Simulation summary

We ran r²SCAN on trigonal CsGdSe₂O₈ in P3̄, No. 147 and found that its magnetization is 0.35 T. When tetragonal spinel Mn₂CuO₄ is calculated with r²SCAN+U, the magnetization is 1.10 T and the spin polarization ratio at the Fermi level is 100 %. When hexagonal In₂Mg₃Ca₃ in P6̄2m, No. 189 is calculated with r²SCAN, the magnetization is 0.019 T and the spin polarization ratio at the Fermi level is 17 %. When trigonal NbInKCl₆ in P3̄1c, No. 163 is calculated with r²SCAN+rVV10, the magnetization is 0.043 T. When trigonal UTlKBr₆ in P3̄1c, No. 163 is calculated with r²SCAN+U, the magnetization is 0.064 T. When orthorhombic FeZrSi₂ in Cmce, No. 64 is calculated with r²SCAN, the magnetization is 0.009 T and the spin polarization ratio at the Fermi level is 0.0 %. When orthorhombic Pa₂NHTe₂ in Ibam, No. 72 is calculated with r²SCAN, the magnetization is 0.19 T and the spin polarization ratio at the Fermi level is 99 %. We ran r²SCAN+rVV10 on C16H10CuN12 in P-1 and found that its magnetization is 0.029 T. We ran r²SCAN+rVV10 on monoclinic AmTl₅S₄ in C2/m, No. 12 and found that its magnetization is 0.24 T and its spin polarization ratio at the Fermi level is 100 %. When tetragonal GaNi₁₂Si₃ in P4/mmm, No. 123 is calculated with r²SCAN, the magnetization is 0.11 T and the spin polarization ratio at the Fermi level is -75 %. When cubic TaFr₂Br₆ in Fm3̄m, No. 225 is calculated with r²SCAN+rVV10, the magnetization is 0.037 T. When tetragonal CuPdNi in I4mm, No. 107 is calculated with r²SCAN, the magnetization is 0.29 T and the spin polarization ratio at the Fermi level is -68 %. We ran r²SCAN on rhombohedral NiLa₂Sr in R3m, No. 160 and found that its magnetization is 0.052 T. When monoclinic MnCdH₂F₈ in C2/m, No. 12 is calculated with r²SCAN+U+rVV10, the magnetization is 0.25 T. We ran r²SCAN on orthorhombic FeMnB in Cmcm, No. 63 and found that its magnetization is 1.90 T and its spin polarization ratio at the Fermi level is -11 %. When monoclinic Cr₃Tl₂Te₆ in C2/m, No. 12 is calculated with r²SCAN+rVV10, the magnetization is 0.31 T and the spin polarization ratio at the Fermi level is 35 %. We ran r²SCAN on monoclinic Cu₃Cs₄F₁₀ in C2, No. 5 and found that its magnetization is 0.11 T. We ran r²SCAN+U on Ca2NiSbO6 in P21/m and found that its magnetization is 0.10 T and its spin polarization ratio at the Fermi level is 100 %. We ran r²SCAN on monoclinic Fe₃YGe₂ in C2/m, No. 12 and found that its magnetization is 0.91 T and its spin polarization ratio at the Fermi level is 0.0 %. We ran r²SCAN on cubic Ni₂NbMg in Fm3̄m, No. 225 and found that its magnetization is 0.084 T and its spin polarization ratio at the Fermi level is 0.0 %. When Ti10BBi6 in P-31m is calculated with r²SCAN, the magnetization is 0.069 T and the spin polarization ratio at the Fermi level is -26 %. When cubic GaMoVTi in F4̄3m, No. 216 is calculated with r²SCAN, the magnetization is 0.044 T and the spin polarization ratio at the Fermi level is -12 %. We ran r²SCAN+U on double perovskite OsFeCa₂O₆ and found that its magnetization is 0.20 T. We ran r²SCAN on cubic Pd₂₁Ce₂Si₆ in Fm3̄m, No. 225 and found that its magnetization is 0.043 T and its spin polarization ratio at the Fermi level is 23 %.